Compound, Space group, System, Functional, Result
Sc2WO5, P21/c, -, "PET-MAD, harmonic, on a structure that the potential relaxed and DFT didn't", upper edge divided by lower edge of the lowest-frequency gap in the phonon spectrum computed with a machine-learning force field (1 without a gap) 1; zero-point energy from a machine-learned potential 68.6 meV atom⁻¹; MLIP vibrational entropy S_vib at 298 K 134.4 J/(mol K)
WGe2, I4/mmm, -, PET-OMAD-S (machine-learned potential), lowest zone-center optical phonon frequency (negative if imaginary) 166.9 cm⁻¹; linear CTE α_avg (300 K) 8.801 ppm/°C; linear thermal expansion coefficient perpendicular to the c axis at 300 K 8.896 ppm/°C; CTE ∥ c at 300 K 8.610 ppm/°C; Gruneisen gamma at 300 K 1.886; CP(T = 300 K) 71.40 J/(mol K)
Y4MgRuCu2, R-3m, -, DFT (r2SCAN), E_hull 61 meV atom⁻¹; cohesive energy Ec 4.24 eV/atom; D(EF) 0.70 per eV per atom; unenhanced Sommerfeld coefficient γ 13.20 mJ/(mol K²); mass per unit volume 5.72 g/cm3
Sr2PdPtSn4, Amm2, -, DFT (r2SCAN), E_hull 17 meV atom⁻¹; cohesive energy Ec 4.05 eV/atom; D(EF) 0.32 per eV per atom; unenhanced Sommerfeld coefficient γ 5.92 mJ/(mol K²); mass per unit volume 7.79 g/cm3; ΔEf with SOC -0.736 eV/atom
V2CSb, P6_3/mmc, +4.5% biaxial strain in the (0001) plane, PBEsol+DMFT, electronic specific heat coefficient 13.924 mJ/(mol K²)
Tl2RhF6, Fm-3m, -, PBEsol+DMFT, electronic specific heat coefficient 26.046 mJ/(mol K²)
Sr2RhAl, R3m, -, PBEsol+DMFT, electronic specific heat coefficient 6.972 mJ/(mol K²)
RuCo2Ni, Cm, at 8 GPa, PBEsol+DMFT, electronic specific heat coefficient 31.340 mJ/(mol K²)
ZrV2Pd4As4, Pm, -, DFT (r2SCAN), E_hull 68 meV atom⁻¹; cohesive energy Ec 4.50 eV/atom; D(EF) 0.47 per eV per atom; unenhanced Sommerfeld coefficient γ 12.2 mJ/(mol K²); mass per unit volume 8.17 g/cm3
Hf2TaV3C4, P-3m1, on the lattice of Ti2TaV3C4, PBEsol+DMFT, electronic specific heat coefficient 22.43 mJ/(mol K²)
MnOSe, Pnma, -, r2SCAN+rVV10, phonon contribution to the entropy (T = 50 K) 5.4 J/(mol K); phonon contribution to the entropy (T = 100 K) 18.9 J/(mol K); phonon contribution to the entropy (T = 200 K) 48.0 J/(mol K); phonon contribution to the entropy (T = 298 K) 71.1 J/(mol K); phonon contribution to the entropy (T = 600 K) 118.8 J/(mol K); phonon contribution to the entropy (T = 1000 K) 155.7 J/(mol K)
Ca2PI, R-3m, -, PET-OMAD-S (machine-learned potential), standard entropy at 298.15 K 147.68 J/(mol K)
V3Se4, P6_3/m, -, PBEsol+DMFT, electronic specific heat coefficient 32.606 mJ/(mol K²)
VRuCo2, P4/mmm, -, PBEsol+DMFT, electronic specific heat coefficient 14.876 mJ/(mol K²)
K2Cu2AuI6, C2/m, -, r2SCAN+rVV10, E_hull 96 meV atom⁻¹; cohesive energy Ec 2.69 eV/atom; D(EF) 0.21 per eV per atom; unenhanced Sommerfeld coefficient γ 5.6 mJ/(mol K²); mass per unit volume 4.94 g/cm3; ΔEf with SOC -0.611 eV/atom
Sn3PS4F3, R3, -, DFT (r2SCAN), CV at 50 K 89 J/(mol K); CV at 100 K 157 J/(mol K); CV at 200 K 220 J/(mol K); CV at 298 K 244 J/(mol K); CV at 600 K 266 J/(mol K); CV at 1000 K 272 J/(mol K)